| formula | space group | system | functional | result |
|---|---|---|---|---|
| zinc-blende Ge0.5Si0.5 | - | wavelength: 365 | HSE06 with independent particles, at long wavelengths | HSE06 independent-particle refractive index in the long-wavelength limit 3.32; long-wavelength birefringence in the independent-particle approximation with HSE06 bands 0.000 |
| GeBi2SeTe3 | R3m | +3.6% biaxial strain parallel to (11-20) | BEEF-vdW | E_strained − E_unstrained 10.78 meV/atom; half-trace of the in-plane stress tensor (compression negative) 1.296 GPa |